{"compound": "Pd4Au3Zn2", "space_group": "C2/m", "method": "r2SCAN meta-GGA", "convex hull distance ΔE_hull [meV/atom]": 54, "cohesive energy [eV/atom]": 3.60, "density of states at the Fermi level [per eV per atom]": 0.27, "bare linear specific-heat coefficient γb [mJ/(mol K²)]": 5.76, "mass density [g/cm³]": 13.68, "DFT+SOC formation energy [eV/atom]": -0.310}
{"compound": "CrB4", "space_group": "Immm", "system": "+1.6% biaxial strain in the (001) plane", "method": "PBEsol+DMFT", "electronic specific-heat coefficient γ [mJ/(mol K²)]": 1.710}
{"compound": "PbMgF6", "space_group": "R-3", "method": "r2SCAN meta-GGA", "vibrational entropy at 50 K [J/(mol K)]": 19.2, "vibrational entropy at 100 K [J/(mol K)]": 60.8, "vibrational entropy at 200 K [J/(mol K)]": 140.0, "vibrational entropy at 298 K [J/(mol K)]": 202.4, "vibrational entropy at 600 K [J/(mol K)]": 328.8, "vibrational entropy at 1000 K [J/(mol K)]": 428.0}
{"compound": "Y3BiO7", "space_group": "Cmcm", "method": "r2SCAN, harmonic", "ratio of upper to lower edge energy of the lowest-energy phonon gap with the r2SCAN meta-GGA (taken as 1 if gapless)": 1, "r2SCAN-calculated energy of zero-point motion [meV/atom]": 59.1, "vibrational contribution to the entropy at 298 K using the r²SCAN functional [J/(mol K)]": 236}
{"compound": "SrZnSi2", "space_group": "Cmcm", "method": "r2SCAN meta-GGA", "convex hull distance ΔE_hull [meV/atom]": 69, "cohesive energy [eV/atom]": 3.49, "density of states at the Fermi level [per eV per atom]": 0.26, "bare linear specific-heat coefficient γb [mJ/(mol K²)]": 2.44, "mass density [g/cm³]": 4.22}
{"compound": "D019 Fe3Ga", "system": "+1.5% biaxial strain in the (0001) plane", "method": "PBEsol+DMFT", "electronic specific-heat coefficient γ [mJ/(mol K²)]": 92.68}
{"compound": "WC-type molybdenum mononitride (MoN)", "method": "PBEsol+DMFT", "electronic specific-heat coefficient γ [mJ/(mol K²)]": 3.014}
{"compound": "La6ScGe2S14", "space_group": "P3", "method": "r2SCAN meta-GGA", "convex hull distance ΔE_hull [meV/atom]": 21, "cohesive energy [eV/atom]": 5.32, "density of states at the Fermi level [per eV per atom]": 0.19, "bare linear specific-heat coefficient γb [mJ/(mol K²)]": 10.3, "mass density [g/cm³]": 4.43}
{"compound": "CrFe2Pt8", "space_group": "C2/m", "method": "r2SCAN meta-GGA", "convex hull distance ΔE_hull [meV/atom]": 47, "cohesive energy [eV/atom]": 5.58, "density of states at the Fermi level [per eV per atom]": 0.70, "bare linear specific-heat coefficient γb [mJ/(mol K²)]": 18.3, "mass density [g/cm³]": 17.68, "DFT+SOC formation energy [eV/atom]": -0.265}
{"compound": "MnFeGe2", "space_group": "P4/mmm", "system": "P4/mmm order with 33% unlike pairs", "method": "PBEsol+DMFT", "electronic specific-heat coefficient γ [mJ/(mol K²)]": 15.116}
{"compound": "amorphous Ge73Si11Zn10Ti6 oxide", "method": "r2SCAN+rVV10", "remark": "a learned potential made the glass", "vibrational contribution to the entropy at room temperature [k_B per atom]": 2.30, "zero-point energy per atom [meV/atom]": 80.2}
{"compound": "PtPd2", "space_group": "I4/mmm", "method": "GGA-PBEsol", "softest optical mode frequency at q = 0 (negative if unstable) [1/cm]": 118.5, "mean linear thermal expansivity at room temperature [×10⁻⁶ K⁻¹]": 9.359, "mode-averaged Grüneisen parameter at room temperature": 2.293, "Cp (300 K) [J/(mol K)]": 76.83, "entropy S at T = 298.15 K [J/(mol K)]": 112.68}